formula & space group & functional & remark & result \\
\hline
Be$_{2}$CsI$_{5}$ & P31m & DFT-r2SCAN & - & V/N 38.4 Å^3/atom \\
orthorhombic Sc$_{2}$Se$_{3}$(001) deposited on tetragonal Ca$_{4}$As$_{2}$O(001) & - & r2SCAN+rVV10 & - & work per unit area to separate the interface into two free surfaces 0.652 J/m^2; shortest interatomic distance across the interface 2.79 Å; interface dipole Δ 0.920 eV \\
amorphous Be0.7Y0.3O1.15 on monolayer MoS2 & - & r2SCAN with hybrid band edges & a learned potential made the glass; this method failed its lab check & electron barrier height 3.649 eV; hole barrier height 1.206 eV \\
Zr$_{3}$CrS$_{6}$ & R$\bar{3}$ & DFT-r2SCAN & - & formation energy per atom -1.66 eV per atom \\